According to r²SCAN+rVV10 shifted to the HSE06 gap, tetragonal SmPoCl [P4/nmm] (remark: 4f levels left out) has a calculated onset energy in excess of the band gap Eg of 0.29 eV, an E_onset (direct absorption, α = 10/μm) of 2.40 eV, an α_direct at λ = 589 nm of 5.0 per μm and a theoretical maximum power conversion efficiency of a 0.5 μm thick solar cell from direct absorption of 20.4 %. At the r²SCAN+rVV10 shifted to the HSE06 gap level, orthorhombic Sr2CdSbP [Cmc2_1] shows a calculated onset energy in excess of the band gap Eg of 0.34 eV, an E_onset (direct absorption, α = 10/μm) of 2.27 eV, an α_direct at λ = 589 nm of 9.0 per μm and a theoretical maximum power conversion efficiency of a 0.5 μm thick solar cell from direct absorption of 23.6 %. According to r²SCAN+rVV10 shifted to the HSE06 gap, orthorhombic Ba2CdP2 [Cmc2_1] has a calculated onset energy in excess of the band gap Eg of 0.23 eV, an E_onset (direct absorption, α = 10/μm) of 2.35 eV, an α_direct at λ = 589 nm of 5.8 per μm and a theoretical maximum power conversion efficiency of a 0.5 μm thick solar cell from direct absorption of 25.7 %. According to r²SCAN shifted to the HSE06 gap, germanium-III has a calculated onset energy in excess of the band gap Eg of 0.05 eV, an E_onset (direct absorption, α = 10/μm) of 1.55 eV, an α_direct at λ = 589 nm of 43 per μm and a theoretical maximum power conversion efficiency of a 0.5 μm thick solar cell from direct absorption of 29.0 %. At the r²SCAN+U+rVV10 shifted to the HSE06 gap level, tetragonal Cs3MnCl7 [P4/mbm] shows a calculated onset energy in excess of the band gap Eg of 0.11 eV, an E_onset (direct absorption, α = 10/μm) of 2.72 eV, an α_direct at λ = 589 nm of 2.2 per μm and a theoretical maximum power conversion efficiency of a 0.5 μm thick solar cell from direct absorption of 19.4 %. At the r²SCAN+rVV10 shifted to the HSE06 gap level, HgCd3Te4 [P-4m2] shows a calculated onset energy in excess of the band gap Eg of 0.03 eV, an E_onset (direct absorption, α = 10/μm) of 2.29 eV, an α_direct at λ = 589 nm of 7.7 per μm and a theoretical maximum power conversion efficiency of a 0.5 μm thick solar cell from direct absorption of 31.5 %. At the r²SCAN shifted to the HSE06 gap + spin-orbit coupling level, rhombohedral NH4PbCl3 [R3] shows a calculated onset energy in excess of the band gap Eg of 0.16 eV, an E_onset (direct absorption, α = 10/μm) of 3.52 eV, an α_direct at λ = 589 nm of 0.00 per μm and a theoretical maximum power conversion efficiency of a 0.5 μm thick solar cell from direct absorption of 9.2 %. According to r²SCAN+U shifted to the HSE06 gap, monoclinic Rb8Ni3O8 [C2/m] has a calculated onset energy in excess of the band gap Eg of 0.01 eV, an E_onset (direct absorption, α = 10/μm) of 2.74 eV, an α_direct at λ = 589 nm of 0.00 per μm and a theoretical maximum power conversion efficiency of a 0.5 μm thick solar cell from direct absorption of 4.5 %. At the r²SCAN+U shifted to the HSE06 gap level, Sr5Cr3O12F [P63] shows a calculated onset energy in excess of the band gap Eg of 0.07 eV, an E_onset (direct absorption, α = 10/μm) of 4.22 eV, an α_direct at λ = 589 nm of 0.00 per μm and a theoretical maximum power conversion efficiency of a 0.5 μm thick solar cell from direct absorption of 9.2 %. At the r²SCAN shifted to the HSE06 gap level, rhombohedral AgCu3O2 [R-3m] shows a calculated onset energy in excess of the band gap Eg of 0.03 eV, an E_onset (direct absorption, α = 10/μm) of 3.13 eV, an α_direct at λ = 589 nm of 2.7 per μm and a theoretical maximum power conversion efficiency of a 0.5 μm thick solar cell from direct absorption of 22.3 %. According to r²SCAN shifted to the HSE06 gap, monoclinic K2CaPu3O12 [C2/m] has a calculated onset energy in excess of the band gap Eg of 0.03 eV, an E_onset (direct absorption, α = 10/μm) of 2.98 eV, an α_direct at λ = 589 nm of 0.00 per μm and a theoretical maximum power conversion efficiency of a 0.5 μm thick solar cell from direct absorption of 9.1 %. According to r²SCAN shifted to the HSE06 gap, rhombohedral NaAg(CO3)2 [R-3] has a calculated onset energy in excess of the band gap Eg of 0.00 eV, an E_onset (direct absorption, α = 10/μm) of 1.36 eV, an α_direct at λ = 589 nm of 61 per μm and a theoretical maximum power conversion efficiency of a 0.5 μm thick solar cell from direct absorption of 33.6 %.